Calculated properties

LiYSc4S8 in R3m, no. 160
functional: r²SCAN + spin-orbit coupling
SOC-induced split-off energy of the valence band: 0.082 eV
energy separation of the spin-split valence bands: 0.00 meV
spin-orbit-induced spin splitting in the conduction band: 0.00 meV

AgInGa4Te8 in C2, no. 5
functional: r²SCAN + spin-orbit coupling
SOC-induced split-off energy of the valence band: 0.56 eV
energy separation of the spin-split valence bands: 0.00 meV
valence-band spin-splitting coefficient α: 0.16 eV Å
spin-orbit-induced spin splitting in the conduction band: 8 meV
conduction-band spin-splitting coefficient α: 0.55 eV Å

SrMg2As2 in P-3m1, no. 164
functional: r²SCAN + spin-orbit coupling
SOC-induced split-off energy of the valence band: 0.28 eV
energy separation of the spin-split valence bands: 0.00 meV
valence-band spin-splitting coefficient α: 0.00 eV Å
spin-orbit-induced spin splitting in the conduction band: 0.00 meV
conduction-band spin-splitting coefficient α: 0.00 eV Å

antifluorite Mg2C
functional: r²SCAN + spin-orbit coupling
SOC-induced split-off energy of the valence band: 0.008 eV
energy separation of the spin-split valence bands: 0.00 meV
valence-band spin-splitting coefficient α: 0.00 eV Å
spin-orbit-induced spin splitting in the conduction band: 0.00 meV
conduction-band spin-splitting coefficient α: 0.00 eV Å

InAlSb2 in P-4m2, no. 115
functional: r²SCAN + spin-orbit coupling
SOC-induced split-off energy of the valence band: 0.69 eV
energy separation of the spin-split valence bands: 0.00 meV
spin-orbit-induced spin splitting in the conduction band: 5 meV
conduction-band spin-splitting coefficient α: 0.40 eV Å

CdBeS2 in Pna21
functional: r²SCAN + spin-orbit coupling
SOC-induced split-off energy of the valence band: 0.075 eV
energy separation of the spin-split valence bands: 0.00 meV
spin-orbit-induced spin splitting in the conduction band: 0.00 meV

KBaCoH6 in F-43m, no. 216
functional: r²SCAN + spin-orbit coupling
SOC-induced split-off energy of the valence band: 0.084 eV
energy separation of the spin-split valence bands: 0.00 meV
spin-orbit-induced spin splitting in the conduction band: 0.00 meV

AgGa5Se8 in C2, no. 5
functional: r²SCAN + spin-orbit coupling
SOC-induced split-off energy of the valence band: 0.21 eV
energy separation of the spin-split valence bands: 0.00 meV
valence-band spin-splitting coefficient α: 0.08 eV Å
spin-orbit-induced spin splitting in the conduction band: 0.00 meV
conduction-band spin-splitting coefficient α: 0.10 eV Å

K2TaSbO6 in Fm-3m, no. 225
functional: r²SCAN + spin-orbit coupling
SOC-induced split-off energy of the valence band: 0.019 eV
energy separation of the spin-split valence bands: 0.00 meV
valence-band spin-splitting coefficient α: 0.00 eV Å
spin-orbit-induced spin splitting in the conduction band: 0.00 meV
conduction-band spin-splitting coefficient α: 0.00 eV Å

Ca2BrClF2 in P4mm
functional: r²SCAN + spin-orbit coupling
SOC-induced split-off energy of the valence band: 0.38 eV
energy separation of the spin-split valence bands: 0.00 meV
spin-orbit-induced spin splitting in the conduction band: 0.00 meV

BaZnOSe in P3m1, no. 156
functional: r²SCAN + spin-orbit coupling
SOC-induced split-off energy of the valence band: 0.29 eV
energy separation of the spin-split valence bands: 0.00 meV
spin-orbit-induced spin splitting in the conduction band: 0.00 meV
conduction-band spin-splitting coefficient α: 0.15 eV Å

CdSe in Pm-3n, no. 223
functional: r²SCAN + spin-orbit coupling
SOC-induced split-off energy of the valence band: 0.22 eV
energy separation of the spin-split valence bands: 0.00 meV
valence-band spin-splitting coefficient α: 0.00 eV Å
spin-orbit-induced spin splitting in the conduction band: 0.00 meV
conduction-band spin-splitting coefficient α: 0.00 eV Å

Ge3Si in P-4m2
functional: r²SCAN + spin-orbit coupling
SOC-induced split-off energy of the valence band: 0.24 eV
energy separation of the spin-split valence bands: 0.00 meV
spin-orbit-induced spin splitting in the conduction band: 0.00 meV
conduction-band spin-splitting coefficient α: 0.07 eV Å

LaSF in P63/mmc, no. 194
functional: r²SCAN + spin-orbit coupling
SOC-induced split-off energy of the valence band: 0.17 eV
energy separation of the spin-split valence bands: 0.00 meV
valence-band spin-splitting coefficient α: 0.00 eV Å
spin-orbit-induced spin splitting in the conduction band: 0.00 meV
conduction-band spin-splitting coefficient α: 0.00 eV Å

antiperovskite Mg3AsN in Pm-3m, no. 221
functional: r²SCAN + spin-orbit coupling
SOC-induced split-off energy of the valence band: 0.20 eV
energy separation of the spin-split valence bands: 0.00 meV
valence-band spin-splitting coefficient α: 0.00 eV Å
spin-orbit-induced spin splitting in the conduction band: 0.00 meV
conduction-band spin-splitting coefficient α: 0.00 eV Å